Simulation summary

calcite-type InBO3, In_i | r²SCAN with HSE06 band edges (remark: further charges may be stable) | emission linewidth at 300 K for hole capture by the +2 charge state 0.72 eV
bixbyite In2O3 in Ia-3, interstitial Cu | DD-RSH-CAM | emission linewidth at 300 K for hole capture by the +1 charge state 0.70 eV
reidite (ZrSiO4) in I4_1/a, tetragonal, F_O | r²SCAN with HSE06 band edges (remark: further charges may be stable) | emission linewidth at 300 K for hole capture by the 0 charge state 0.65 eV
orthorhombic BaSiO3, N_O, site 4a at 0.18 0.28 0.54 | HSE06 | luminescence band width at 300 K for capture of an electron by the defect with charge 0 0.79 eV
Y2(CN2)3 in R-3c, rhombohedral, P_N | r²SCAN with HSE06 band edges (remark: further charges may be stable) | luminescence band width at 300 K for capture of an electron by the defect with charge +1 0.61 eV
monoclinic RbTaO3, Cl_O, site 4i at 0.33 0 0.91 | r²SCAN with HSE06 band edges | emission linewidth at 300 K for hole capture by the 0 charge state 0.70 eV
X1-Y2SiO5, Mg_Y, site 4e at 0.03 0.13 0.23 | r²SCAN with HSE06 band edges (remark: further charges may be stable) | luminescence band width at 300 K for capture of an electron by the defect with charge 0 0.83 eV
CdAl4As4Se in R3m, rhombohedral, F_Se | r²SCAN with HSE06 band edges (remark: further charges may be stable) | emission linewidth at 300 K for hole capture by the 0 charge state 0.45 eV
Lu2O2(O2) in C2/m, monoclinic, N_O, site 4i at 0.4 0 0.55 | r²SCAN with HSE06 band edges | luminescence band width at 300 K for capture of an electron by the defect with charge 0 0.74 eV
BaTi4O9 in Pmmn, orthorhombic, V_O, site 4e at 0.25 0.6 0.94 | r²SCAN with HSE06 band edges (remark: further charges may be stable) | emission linewidth at 300 K for hole capture by the +1 charge state 0.69 eV
Ga2TeSe2 in I4_1md, tetragonal, N_Te | r²SCAN+rVV10 with HSE06 band edges | luminescence band width at 300 K for capture of an electron by the defect with charge 0 0.36 eV
SiO2 in I-42d, tetragonal, Al_Si | r²SCAN with HSE06 band edges (remark: further charges may be stable) | luminescence band width at 300 K for capture of an electron by the defect with charge 0 0.88 eV
IrSb2 in P2_1/c, monoclinic, H_i | r²SCAN with HSE06 band edges (remark: further charges may be stable) | emission linewidth at 300 K for hole capture by the -1 charge state 0.21 eV
Ge2ON2 in Cmc2_1, orthorhombic, O_i | r²SCAN with HSE06 band edges (remark: further charges may be stable) | emission linewidth at 300 K for hole capture by the -2 charge state 0.54 eV
Li5TaO5 in C2/m, Cl on O's site, site 4i at 0.16 0 0.82 | r²SCAN with HSE06 band edges (remark: further charges may be stable) | emission linewidth at 300 K for hole capture by the 0 charge state 0.69 eV
Ba2BiSbO6 in R-3, rhombohedral, Sn_Bi | r²SCAN with HSE06 band edges | emission linewidth at 300 K for hole capture by the -1 charge state 0.57 eV
YCuTe2 in P3m1, trigonal, Zr_Y | r²SCAN+rVV10 with HSE06 band edges | emission linewidth at 300 K for hole capture by the 0 charge state 0.20 eV
BaCa2(CO3)2F2 in Cmcm, O vacancy, site 16h at 0.2 0.16 0.13 | r²SCAN with HSE06 band edges (remark: further charges may be stable) | luminescence band width at 300 K for capture of an electron by the defect with charge +1 1.07 eV
CuAlGeS4 in I-4, tetragonal, F_S | r²SCAN with HSE06 band edges | emission linewidth at 300 K for hole capture by the -1 charge state 0.35 eV
HgBeTe2 in I-42d, interstitial Te | r²SCAN+rVV10 with HSE06 band edges | luminescence band width at 300 K for capture of an electron by the defect with charge +1 0.27 eV
Ba4Sn3O10 in I4/mmm, interstitial O | r²SCAN with HSE06 band edges (remark: further charges may be stable) | luminescence band width at 300 K for capture of an electron by the defect with charge +1 0.67 eV
anatase (TiO2), Ag_i | DD-RSH-CAM (remark: further charges may be stable) | emission linewidth at 300 K for hole capture by the +1 charge state 0.69 eV
GaAlF6 in R-3, rhombohedral, Si_Al | r²SCAN with HSE06 band edges (remark: further charges may be stable) | emission linewidth at 300 K for hole capture by the 0 charge state 1.00 eV
Y4Al2O9 in P21/c, interstitial Al | r²SCAN with HSE06 band edges (remark: further charges may be stable) | emission linewidth at 300 K for hole capture by the +1 charge state 0.76 eV